HSE06 run on rhombohedral Pb₂ZnCa₄ (space group R3̄m, No. 166) finished: cell volume V (hexagonal axes) = 669.5 Å³, number of formula units Z = 3, volume per atom = 31.88 Å³
r2SCAN run on triclinic Sr₈Ca₈Y₇Ru₈O₄₈B (space group P1, No. 1) finished: cell volume V (80 atoms) = 1053 Å³